Task: estimate the r2SCAN+rVV10 result for Sc2OsCd (P4/mmm).
Answer: total magnetic moment per formula unit 0.00 μB

Q: What does r2SCAN meta-GGA give for Fe2TiSi (Fm-3m)?
A: The total magnetic moment per formula unit is 0.00 μB.

Q: What does r2SCAN meta-GGA give for Hf4B2Te (P6_3/mmc)?
A: The total magnetic moment per formula unit is 0.00 μB.

Q: What does r2SCAN meta-GGA give for CoTiVS4 (P-1)?
A: The total magnetic moment per formula unit is 0.00 μB.

Task: estimate the RPBE result for wurtzite-stannite Cu2MnGeS4 (remark: other calculations of this phase find no net moment).
Answer: total magnetic moment per formula unit 5.00 μB

Task: estimate the DFT (PBEsol) result for Fe2PtNi9 (P4/mmm) (remark: another spin order may be lower).
Answer: total magnetic moment per formula unit 11.82 μB

Q: What does r2SCAN+rVV10 give for Ba3ThS7 (Imm2)?
A: The total magnetic moment per formula unit is 0.00 μB.

Task: estimate the HSE06 hybrid DFT result for PbBiCuTeSe2 (Pnma).
Answer: total magnetic moment per formula unit 0.00 μB

Q: What does r2SCAN meta-GGA give for cubic calcium hexafluorozirconate?
A: The total magnetic moment per formula unit is 0.00 μB.

Q: What does r2SCAN meta-GGA give for Ca3IrSi3 (Cmcm)?
A: The total magnetic moment per formula unit is 0.00 μB.

Q: What does DFT (PBEsol) give for MnFe2Ni3 (P2/m) (remark: another spin order may be lower)?
A: The total magnetic moment per formula unit is 8.74 μB.

Task: estimate the r2SCAN meta-GGA result for NaLa2AuO6 (P21/c).
Answer: total magnetic moment per formula unit 0.00 μB

Task: estimate the r2SCAN+U result for Ba4Mn3O10 (Cmce).
Answer: total magnetic moment per formula unit 0.00 μB

Q: What does HSE06 hybrid DFT give for Rb2Hg(TeO3)2 (C2/m)?
A: The total magnetic moment per formula unit is 0.00 μB.

Q: What does r2SCANh give for ScGa15Mo8O48 (Fmm2)?
A: The total magnetic moment per formula unit is 0.00 μB.

Task: estimate the HSE06+D3 result for Cu2HgSnSeS3 (Cm).
Answer: total magnetic moment per formula unit 0.00 μB

Task: estimate the PBE+U result for NaAgFeO2 (Cmc2_1) (remark: another spin order may be lower).
Answer: total magnetic moment per formula unit 4.0 μB

Task: estimate the PBE+U result for Sr2GdSbO6 (Fm-3m) (remark: another spin order may be lower).
Answer: total magnetic moment per formula unit 7.0 μB

Task: estimate the r2SCAN+rVV10 result for copper(II) thiocyanate (P-1).
Answer: total magnetic moment per formula unit 0.00 μB

Q: What does optB88-vdW+SOC give for Cr2FeAl (Pmmm) (remark: doubtful: the run may have ended in a false, metastable or unconverged electronic or spin state)?
A: The total magnetic moment per formula unit is 0.00 μB.

Q: What does r2SCAN meta-GGA give for PbMg18Hg17S36 (C2)?
A: The total magnetic moment per formula unit is 0.00 μB.

Q: What does r2SCAN+rVV10 give for Pd2AuTe6 (P-31m)?
A: The total magnetic moment per formula unit is 0.00 μB.

Task: estimate the HSE06 hybrid DFT result for TiMnO3 (R3c) (remark: not the ground state).
Answer: total magnetic moment per formula unit 5.0 μB

Task: estimate the TASK result for NiGeO3 (R-3) (remark: other calculations of this phase find no net moment).
Answer: total magnetic moment per formula unit 2.00 μB

Q: What does r2SCAN meta-GGA give for ZrRuTe (F-43m)?
A: The total magnetic moment per formula unit is 0.00 μB.

Q: What does r2SCAN+U+rVV10 give for Mn2O2(SeO4) (C2)?
A: The total magnetic moment per formula unit is 0.00 μB.

Q: What does r2SCAN+rVV10 give for Zr3Te2 (I4/mmm)?
A: The total magnetic moment per formula unit is 0.00 μB.

Task: estimate the r2SCAN+rVV10 result for barium triselenide (P-42_1m).
Answer: total magnetic moment per formula unit 0.00 μB

Task: estimate the r2SCAN meta-GGA result for Ba3LaSn2O9 (P-3m1).
Answer: total magnetic moment per formula unit 1.00 μB

Task: estimate the LDA+SOC result for UCoP2 (P4/nmm).
Answer: total magnetic moment per formula unit 0.83 μB

Q: What does DFT (PBEsol) give for CrTa2CN2 (Imm2) (remark: another spin order may be lower)?
A: The total magnetic moment per formula unit is 1.34 μB.

Task: estimate the r2SCAN meta-GGA result for Ba6SrMg2 (C2/m).
Answer: total magnetic moment per formula unit 0.00 μB